Gd3Ru4Si12 in Cmce was studied in DFT (r2SCAN), where its stiffness matrix element C44 equals 96.5 GPa, its stiffness matrix element C55 equals 97.9 GPa and its stiffness matrix element C66 equals 95.7 GPa.
TiAu4Zn5 in P4/mmm was studied in DFT (r2SCAN), where its resistivity–mean free path product along the worst axis equals 18.3 ×10⁻¹⁶ Ω m² and its transport spin polarization P_t equals -2 %.
InGaO3 (0001) on a hexagonal GaN (0001)A substrate was studied in r²SCAN+rVV10, where its work of separation W_sep equals 2.84 J/m^2, its shortest interfacial contact distance equals 1.83 Å and its interface dipole Δ equals 2.20 eV.
Sc2FePdC in #123 was studied in DFT (r2SCAN), where its Sc 3d projected DOS at the Fermi level (states/eV per Sc atom) equals 0.78, its Fe 3d projected DOS at the Fermi level (states/eV per Fe atom) equals 0.73, its Pd 4d projected DOS at the Fermi level (states/eV per Pd atom) equals 0.19 and its C 2p projected DOS at the Fermi level (states/eV per C atom) equals 0.13.
Within PET-OMAD-S (machine-learned potential), PdAlCl6 in #2 is found to have a softest optical mode frequency at q = 0 (negative if unstable) of 83.25 cm-1.
Within rVV10, a sheet of W2Mo3S2Se8 in Cm (2 layers) is found to have an energy of cleavage of 0.48 J/m^2.
Within DFT (r2SCAN), MgZnTi2O6 in #146 is found to have a frequency of the highest polar LO mode of 791 cm-1.
The N_O defect in Mg4Sb2O9 in #165 (Wyckoff 6f, x = 0.29, y = 0, z = 0.25) was studied in hybrid DFT (HSE06), where its transition level ε(1+/0) measured from the VBM equals 0.85 eV, its transition level ε(1+/0) measured down from the CBM equals 3.97 eV, its transition level ε(0/1−) measured from the VBM equals 2.44 eV and its transition level ε(0/1−) measured down from the CBM equals 2.38 eV.